Simulation summary

As1 In4 Sb3 [No. 7] / DFT (PBEsol) / unit cell volume 527.7 Å³ / number of atoms in the cell 16
epsilon carbide (Fe3C) / DFT (r2SCAN) / cell volume 81.36 Å³ / number of formula units Z 2
MnPtSe4 [C2/m] / r²SCAN+rVV10 / cell volume (Z = 2) 254.9 Å³ / volume per atom 21.24 Å³
silver indium technetium chloride AgInTcCl6 [No. 146] / rVV10 / unit cell volume (hexagonal axes, Z = 3) 643.1 Å³ / volume per atom 23.82 Å³
zirconium titanium oxide Zr3TiO8 [No. 47] / rigid-ion Morse (force field) / volume of the conventional unit cell 129.4 Å³ / number of atoms in the cell 12
cesium rubidium hydride CsRbH2 [No. 123] / DFT (PBEsol) / volume of the unit cell (4 atoms) 114.7 Å³ / volume per atom 28.66 Å³
magnesium zinc sulfide MgZn3S4 [No. 166] / DFT (r2SCAN) / cell volume (hexagonal axes) 397.6 Å³ / number of atoms in the cell 24
C10H6Cd2O10 [No. 15] / r²SCAN+rVV10 / conventional cell volume (112 atoms) 1113 Å³ / volume per atom 9.940 Å³
intermetallic MoGaAl [No. 153] / r²SCAN+rVV10 / cell volume V 134.5 Å³ / number of atoms in the cell 9
wolframite-type MgWO4 [P2/c] / DFT (r2SCAN) / unit cell volume (12 atoms) 131.1 Å³
Bi1 In5 Sb4 [No. 160] / PET-OMat-S+D3(BJ) (machine-learned potential) / volume of the conventional unit cell (hexagonal axes) 1074 Å³ / number of formula units Z 3
Ge5SSe2Te2 [R3m] / DFT (r2SCAN) / volume of the conventional unit cell (hexagonal axes, 30 atoms) 745.7 Å³
Ag2 Ga1 Sb1 Se4 [No. 39] / SevenNet-l3i5 (machine-learned potential) / cell volume V (Z = 4) 920.2 Å³
magnesium lanthanum vanadium oxide MgLa2VO6 [No. 148] / DFT (PBEsol) / volume of the conventional unit cell (hexagonal axes) 350.3 Å³ / number of atoms in the cell 30
BaSrSc2Se6 [Cm] / DFT (r2SCAN) / unit-cell volume (20 atoms) 594.0 Å³
S8 Se2 Sn4 Zr1 [No. 156] / PBE+D3(BJ) / volume of the unit cell (15 atoms) 344.7 Å³ / volume per atom 22.98 Å³
Br3 C1 F3 Si1 [No. 12] / r²SCAN+D3(BJ) / unit cell volume 757.2 Å³ / number of formula units Z 4
cobalt chromium fluoride CoCrF6 [No. 148] / DFT (PBEsol) (remark: not the ground state) / unit-cell volume (hexagonal axes) 287.5 Å³ / number of atoms in the cell 24
tantalum titanium carbide TaTi4C5 [No. 87] / PET-OMat-S (machine-learned potential) / volume of the unit cell (20 atoms) 208.4 Å³
lead nickel cobalt oxide PbNiCo2O4 [No. 10] / PET-MAD-S 1.6 (machine-learned potential) / cell volume 86.70 Å³ / number of formula units Z 1 / volume per atom 10.84 Å³
intermetallic TaPt8 [No. 139] / EAM (force field) / unit-cell volume 276.5 Å³ / number of atoms in the cell 18
NaScGe2O6 pyroxene / DFT (r2SCAN) / cell volume V 496.8 Å³ / number of formula units Z 4 / volume per atom 12.42 Å³
CaNb2O4 [Pnnm] / DFT (PBE) / volume of the conventional unit cell (14 atoms) 178.6 Å³ / volume per atom 12.76 Å³
orthorhombic calcium zirconium oxide [No. 62] / DFT (r2SCAN) / unit cell volume (Z = 4) 258.0 Å³